{"compound": "triclinic Pt3PdTe7Se", "space_group": "P1", "method": "DFT (PBEsol)", "conventional cell volume [Å³]": 278.2, "number of atoms in the cell": 12}
{"compound": "AgCuZn2", "space_group": "P4/mmm", "method": "WC", "unit-cell volume [Å³]": 54.82, "number of atoms in the cell": 4}
{"compound": "Ga2NP", "space_group": "Pmc21", "method": "PET-OMAD-S (machine-learned potential)", "unit cell volume [Å³]": 122.2, "number of atoms in the cell": 8, "volume per atom [Å³]": 15.28}
{"compound": "trigonal selenium", "space_group": "P3121", "method": "DFT-LDA", "remark": "doubtful: it relaxed to a cell whose proportions differ from the given one's by over 8%", "volume of the unit cell [Å³]": 68.79, "number of atoms in the cell": 3}
{"compound": "tetragonal Pb2ZnRh4Fe", "space_group": "P4/mmm", "method": "r2SCAN meta-GGA", "volume of the conventional unit cell [Å³]": 125.9, "number of formula units Z": 1}
{"compound": "tetragonal digallium pentatelluride (Ga2Te5)", "space_group": "I4/m", "method": "PET-MAD-S 1.6 (machine-learned potential)", "volume of the conventional unit cell (Z = 2) [Å³]": 454.2}
{"compound": "Ti3S4F", "space_group": "P21/c", "method": "r2SCAN+rVV10", "unit-cell volume (32 atoms) [Å³]": 577.9}
{"compound": "cubic NiInSb", "space_group": "F-43m", "method": "OFR2", "conventional cell volume [Å³]": 237.1, "number of formula units Z": 4}
{"compound": "tetragonal PtRh2Fe3", "space_group": "P4/mmm", "method": "r2SCAN meta-GGA", "unit cell volume [Å³]": 80.58, "number of atoms in the cell": 6}
{"compound": "monoclinic CrGaO3", "space_group": "C2/c", "method": "r2SCAN meta-GGA", "cell volume (40 atoms) [Å³]": 420.4, "volume per atom [Å³]": 10.51}
{"compound": "Li2GaAlSe4", "space_group": "I-42m", "method": "DFT (PBEsol)", "unit cell volume [Å³]": 362.4, "number of formula units Z": 2, "volume per atom [Å³]": 22.65}
{"compound": "Mn2Al3Ge", "space_group": "C2", "method": "r2SCAN meta-GGA", "unit-cell volume [Å³]": 170.5, "number of atoms in the cell": 12}
{"compound": "triclinic C7H10AgClN2O4", "space_group": "P-1", "method": "r2SCAN+rVV10", "unit cell volume (50 atoms) [Å³]": 475.5, "volume per atom [Å³]": 9.510}
{"compound": "HgZn2SeTe2", "space_group": "P3m1", "method": "r2SCAN meta-GGA", "cell volume [Å³]": 172.9, "number of atoms in the cell": 6}
{"compound": "orthorhombic Co2FeZr2", "space_group": "Immm", "method": "DFT (PBEsol)", "unit cell volume [Å³]": 148.5, "number of atoms in the cell": 10, "volume per atom [Å³]": 14.85}
{"compound": "Li", "space_group": "Fm-3m", "method": "DFT (PBEsol)", "volume of the conventional unit cell [Å³]": 80.99, "number of atoms in the cell": 4, "volume per atom [Å³]": 20.25}